r2SCAN+rVV10 run on ZrSi₂(010) [Cmcm]/ZrO₂(111) [Fm-3m] finished: shortest distance across = 1.68 Å, interface dipole = 0.948 eV
r2SCAN+rVV10 run on NiGe(101) [Pnma]/Ba₂NF(0001) [R-3m] finished: shortest distance across = 2.01 Å, interface dipole = 1.93 eV
r2SCAN+rVV10 run on Pm-3n W(100) on R-3c Fe2O3(10-11) finished: shortest distance across = 1.92 Å, interface dipole = -0.04 eV
r2SCAN+rVV10 run on HfC(100) [Fm-3m]/SiO₂(001) [P4₁2₁2] finished: shortest distance across = 1.86 Å
r2SCAN+rVV10 run on YPt₂(100) [Fd-3m]/AlInN₂(010) [Pmc2₁] [wurtzite (10-10)] finished: shortest distance across = 2.13 Å, interface dipole = -1.30 eV
r2SCAN+rVV10 run on SiO₂(100) [I-42d]/CsPbBr₃(110) [Pm-3m] finished: shortest distance across = 2.24 Å
r2SCAN+rVV10 run on P63/mmc Ti3Al(0001) on Pnma LaRhO3(110) finished: shortest distance across = 1.90 Å, interface dipole = 1.54 eV
r2SCAN+rVV10 run on P6/mmm YB2(10-11) on I-42d SiO2(001) finished: shortest distance across = 1.48 Å
r2SCAN+rVV10 run on P42/mnm MoO2(100) on R-3m RbNdSe2(10-14) finished: shortest distance across = 2.43 Å, interface dipole = 1.54 eV
r2SCAN+rVV10 run on Bi(01-12) [R-3m]/BiVO₄(11-1) [C2/c] finished: shortest distance across = 2.85 Å, interface dipole = -0.12 eV
r2SCAN+rVV10 run on MoSi₂(001) [I4/mmm]/In₂Ge₂O₇(010) [C2/m] finished: shortest distance across = 1.73 Å, interface dipole = 0.26 eV
r2SCAN+rVV10 run on P42/mnm MoO2(100) on I41md TaP(001) finished: shortest distance across = 2.01 Å, contact potential = 1.14 eV
r2SCAN+rVV10 run on P63mc ZnO(10-10) on I-42d SiO2(110) finished: shortest distance across = 1.64 Å
r2SCAN+rVV10 run on TbAs(100) [Fm-3m]/ThCl₄(001) [I4₁/amd] finished: shortest distance across = 2.84 Å, interface dipole = -0.43 eV
r2SCAN+rVV10 run on P-4m2 AlInAs2(001) [zincblende (100)] on F-43m ZnSe(100), fit 2 finished: shortest distance across = 2.39 Å
r2SCAN+rVV10 run on Ag₂F(10-10) [P-3m1]/InSe(0001) [P6₃/mmc] finished: shortest distance across = 2.68 Å, interface dipole = 0.68 eV
r2SCAN+rVV10 run on BaMoO₃(110) [Pm-3m]/InGaP₂(100) [P-4m2] [zincblende (110)] finished: shortest distance across = 1.96 Å, interface dipole = -1.24 eV
r2SCAN+rVV10 run on ScAl₃(111) [Pm-3m]/YOF(0001) [R-3m] finished: shortest distance across = 2.16 Å, interface dipole = 1.11 eV
r2SCAN+rVV10 run on Y₅Ge₃(10-10) [P6₃/mcm]/BaBiO₃(010) [C2/m] finished: shortest distance across = 2.13 Å, interface dipole = -1.07 eV
r2SCAN+rVV10 run on CoGe(001) [C2/m]/PtGe₂(010) [Pnnm] finished: shortest distance across = 2.22 Å
r2SCAN+rVV10 run on Ta₂B(001) [I4/mcm]/SrTiO₃(100) [Pm-3m] finished: shortest distance across = 2.07 Å, interface dipole = 1.07 eV
r2SCAN+rVV10 run on Ho(0001) [P6₃/mmc]/ZrCoBi(110) [F-43m] finished: shortest distance across = 2.62 Å, interface dipole = -0.23 eV
r2SCAN+rVV10 run on Pd₃S(111) [Cmcm]/CdS(100) [F-43m] finished: shortest distance across = 2.32 Å, interface dipole = 0.09 eV
r2SCAN+rVV10 run on NbRu(111) [P4/mmm]/ThOTe(001) [P4/nmm] finished: shortest distance across = 2.59 Å, interface dipole = -0.36 eV